Computed values

When 2H-SiC in P63mc (at 6 GPa) is calculated with PBE, the lowest q = 0 optical phonon frequency ν_opt (minus sign if imaginary) is 256.3 cm⁻¹.